Compound & Space group & Case & Method & Remark & Result \\
\hline
Mo2SiO5 & R-3 & - & r²SCAN & - & formation energy -2.28 eV/atom \\
Cmc21 HfGeTe4(010) on P-4m2 InGaSb2(100) [zincblende (110)] & - & - & r²SCAN+rVV10 with HSE06 band edges & - & valence offset (film less substrate) 0.29 eV; conduction offset (film less substrate) 0.83 eV \\
Sn5Pb2Si3 & R3m & on the lattice of Sn5Ge2Si3 & r²SCAN & without LO-TO splitting & highest zone-center phonon frequency 378 cm-1 \\
La2NBr2F & Ibam & interstitial Br & r²SCAN with HSE06 band edges & - & transition level above valence band (+1/-1) 1.23 eV; transition level below conduction band (+1/-1) 2.54 eV \\